r²SCAN predicts that ordered Cu3Ge0.75Si0.25 (P4/mmm) has a reflectance (450 nm) of 43 %, a reflectance (550 nm) of 75 %, a reflectance (633 nm) of 88 % and a reflectance (650 nm) of 88 %.
r²SCAN gives Cu4Mg2Sr3 (C2/m) a reflectance (450 nm) of 61 %, a reflectance (550 nm) of 70 %, a reflectance (633 nm) of 72 % and a reflectance (650 nm) of 72 %.
r²SCAN gives ordered Ba0.5Ca0.5Pd (R-3m) a reflectance (450 nm) of 43 %, a reflectance (550 nm) of 44 %, a reflectance (633 nm) of 50 % and a reflectance (650 nm) of 53 %.
r²SCAN predicts that Au2Ni3Ba (P6/mmm) has a reflectance (450 nm) of 49 %, a reflectance (550 nm) of 54 %, a reflectance (633 nm) of 56 % and a reflectance (650 nm) of 55 %.
r²SCAN predicts that tetragonal WB has a reflectance (450 nm) of 62 %, a reflectance (550 nm) of 63 %, a reflectance (633 nm) of 61 % and a reflectance (650 nm) of 61 %.
r²SCAN predicts that Pt3RhTa (C2/c) has a reflectance (450 nm) of 58 %, a reflectance (550 nm) of 55 %, a reflectance (633 nm) of 56 % and a reflectance (650 nm) of 56 %.
r²SCAN predicts that Al9Ni2 (P21/c) has a reflectance (450 nm) of 73 %, a reflectance (550 nm) of 72 %, a reflectance (633 nm) of 70 % and a reflectance (650 nm) of 70 %.
r²SCAN predicts that Rh3Sr5 (P63/mcm) has a reflectance (450 nm) of 46 %, a reflectance (550 nm) of 45 %, a reflectance (633 nm) of 47 % and a reflectance (650 nm) of 49 %.